Simulation summary

When BaCdSe₂ (#194) is calculated with HSE12+SOC, the lowest optical phonon at the zone centre (negative if imaginary) is 37.42 cm⁻¹.

When PbS2 (I4/mcm) is calculated with GW (G0W0 from HSE06), the calculated least direct gap is 1.63 eV, the quasiparticle weight at valence top is 0.78 and the quasiparticle weight at conduction bottom is 0.80.

We ran r²SCAN on amorphous Ti₁₀Nb₈.₂Ta₃.₅Te₉.₇O₆₈.₆ (remark: a learned potential made the glass) and found that its static dielectric constant is 25.1.

When LaCu13 (Fm-3c) is calculated with r²SCAN, the plasma frequency is 4.84 eV, the rms Fermi velocity is 6.01 ×10⁵ m/s and the resistivity times mean free path is 13.4 ×10⁻¹⁶ Ω m².